[r2SCAN+rVV10] orthorhombic elemental fluorine (Cmce): zz component of the F electric-field-gradient tensor in its principal axis system = 62.2 ×10²¹ V/m², F-site field-gradient asymmetry parameter = 0.01
[r2SCAN+rVV10] rhombohedral LaInTe2 (R-3m): In NQCC (absolute value) = 8.62 MHz, highest In NQR frequency = 1.44 MHz, zz component of the Te electric-field-gradient tensor in its principal axis system = 4.01 ×10²¹ V/m², Te-site field-gradient asymmetry parameter = 0.00
[Boltzmann equation in r2SCAN] PdF2-type magnesium difluoride: off-diagonal share of the lattice thermal conductivity at 300 K from r2SCAN Boltzmann transport = 9.00 %, r2SCAN Boltzmann-transport lattice thermal conductivity anisotropy (highest/lowest direction) at 300 K = 1.00, minimum over directions of the lattice thermal conductivity κl at 300 K from r2SCAN Boltzmann transport = 9.76 W m-1 K-1, mean relative phonon linewidth at 300 K (r2SCAN) = 1.7 %, isotropic average of the lattice thermal conductivity tensor at 300 K (Boltzmann transport, r2SCAN meta-GGA) = 9.76 W m-1 K-1 [experiment: MgF2 (P42/mnm): thermal conductivity 15 W/(m K) (293 K)]
[r2SCAN] Hf2RhIr (Pmmn): n(Hf 5d) per atom summed over filled states = 2.9, mean energy of the filled hafnium 5d states measured from the Fermi level = -3.30 eV, n(Rh 4d) per atom summed over filled states = 8.3, mean energy of the filled rhodium 4d states measured from the Fermi level = -3.18 eV, n(Ir 5d) per atom summed over filled states = 7.9, mean energy of the filled iridium 5d states measured from the Fermi level = -3.60 eV
[r2SCAN] orthorhombic Sc4RhGa3 (Pmm2): width of the hyperbolic region = 0.00 eV, average interband dielectric loss factor ε″ over the 800–2500 nm band = 39
[rVV10] orthorhombic LaBrI2 (Cmcm): directionally averaged hole effective mass (harmonic mean) = 0.680 m_e, polycrystalline shear modulus in the Voigt-Reuss-Hill approximation = 9.94 GPa, modulus of elasticity (Hill average) = 25.95 GPa, isotropic Poisson ratio (VRH) = 0.305
[r2SCAN] Zr3Ti2Bi3 (P63/mcm): density of states at the Fermi level with spin-orbit coupling = 0.86 per eV per atom
[r2SCAN+rVV10] glassy 46In2O3-33.6SnO2-11.7SiO2-8.8WO3 (mol%) (remark: a learned potential made the glass): density = 6.44 g cm⁻³
[r2SCAN] tetragonal copper aluminium ditelluride (P-4m2): lowest optical phonon frequency at Γ (imaginary shown as negative) = 62.98 cm⁻¹, directionally averaged lattice thermal conductivity κL at 300 K = 13.34 W m-1 K-1, phonon thermal conductivity perpendicular to the c-axis at 300 K = 14.30 W m-1 K-1, lattice thermal conductivity parallel to c (300 K) = 11.40 W m-1 K-1, orientation-averaged phonon thermal conductivity at 300 K for isotopically pure material = 13.79 W m-1 K-1 [experiment: CuAlTe2 (chalcopyrite, I-42d): thermal conductivity 0.032 W/(cm K)]
[r2SCAN] rhombohedral La4AgGa2 (R-3m): interband ε2 at 0.5 eV = 54, interband ε2 at 0.75 eV = 36, interband ε2 at 1 eV = 36, interband ε2 at 1.25 eV = 34, interband ε2 at 1.5 eV = 24, interband ε2 at 2 eV = 18
[r2SCAN] FeCo5Ga4 (P4/mmm): unscreened Drude plasma energy = 4.28 eV, unscreened plasma energy (minimum over polarisation directions) = 2.29 eV, energy of the lowest plasmon mode = 18.01 eV, αs (opaque sample) = 46 %, T_vis of a 10 nm film = 22 %, width of the hyperbolic region = 0.00 eV
[r2SCAN] tetragonal Ba2Cu6As5 (I4/mmm): Ba 5d PDOS at EF (states/eV/Ba atom) = 0.25, Cu 3d PDOS at EF (states/eV/Cu atom) = 0.23, As 4s PDOS at EF (states/eV/As atom) = 0.019, As 4p PDOS at EF (states/eV/As atom) = 0.65
[HSE06] monoclinic barium tetrafluoroborate(11-1) (C2/m), 2 F termination above F, from the bulk band edges: CBM depth below vacuum = 0.26 eV
[r2SCAN+rVV10] Ba2GeS5 (Cm): mean Bader effective charge QB of Ba = 1.52 e, mean Bader effective charge QB of Ge = 1.32 e, mean Bader effective charge QB of S = -0.87 e
[r2SCAN+rVV10] tetragonal LaCuSb2 (P4/nmm): ωp = 4.84 eV, RMS Fermi velocity = 7.86 ×10⁵ m/s, ρ0λ product = 20.7 ×10⁻¹⁶ Ω m², ωp,min = 1.57 eV, plasma frequency along the direction where it is highest = 5.82 eV, product of resistivity and electron mean free path along the most favourable axis = 15.0 ×10⁻¹⁶ Ω m²
[r2SCAN+rVV10] monoclinic LaAgTe2 (P2_1/c), at a temperature of 300 K: a-axis lattice thermal conductivity = 0.80 W m-1 K-1, phonon thermal conductivity along b = 1.2 W m-1 K-1, lattice thermal conductivity along the c axis = 1.1 W m-1 K-1